Calculated properties

compound  symmetry  functional  remark  result
AlIn$_4$As$_5$  R3m  BEEF-vdW  -  cell volume V (hexagonal axes) 865.1 Å³; number of formula units Z 3; volume per atom 28.84 Å³
SnGe$_2$Si$_7$  R3m  r2SCAN  -  cell volume V (hexagonal axes) 658.6 Å³; number of formula units Z 3
Co$_3$IrGeSi$_3$  R3  PBEsol  -  cell volume V (hexagonal axes) 278.9 Å³; number of formula units Z 3
D022 Al$_3$V  -  r2SCAN  -  cell volume V 115.5 Å³; number of formula units Z 2
Li3AuO2  Ibam  HSE06+D3  -  cell volume V 237.8 Å³; number of formula units Z 4
NbAgRb$_2$O$_4$  I$\bar{4}$  r²SCAN+D3(BJ)-ATM  -  cell volume V 306.7 Å³; number of formula units Z 2
InTlNa$_2$Cl$_4$  P2/m  PBEsol  -  cell volume V 211.1 Å³; number of formula units Z 1
Al$_2$LaCsGe$_2$  Pmm2  PBE  -  cell volume V 167.5 Å³; number of formula units Z 1; volume per atom 27.92 Å³
Ge2STe  Cm  PET-MAD-S 1.6 (machine-learned potential)  doubtful: it relaxed to a cell whose proportions differ from the given one's by over 8%  cell volume V 199.4 Å³; number of formula units Z 2
alpha-Cr  -  PBEsol  -  cell volume V (2 atoms) 22.29 Å³
h-BN  P63/mmc  LDA  -  cell volume V (4 atoms) 34.37 Å³
GaPdBa  Pnma  r2SCAN  -  cell volume V 314.2 Å³; number of formula units Z 4
ordered YGa$_{0.5}$Al$_{0.5}$  P4/mmm  HSE06  -  cell volume V (4 atoms) 92.21 Å³
Zn$_2$Ag$_4$CaSr$_5$  C2/m  LDA  -  cell volume V 620.4 Å³; number of formula units Z 2
Mg2BeBr6  P-31m  rev-vdW-DF2  -  cell volume V 225.6 Å³; number of formula units Z 1
Nb2VZn  P4/mmm  r2SCAN  -  cell volume V 63.32 Å³; number of formula units Z 1